Simulation summary

r²SCAN predicts that Co3Ge (I4/mmm, #139) (remark: doubtful; another spin order may be lower) has a total spin moment of 3.82 μB per formula unit.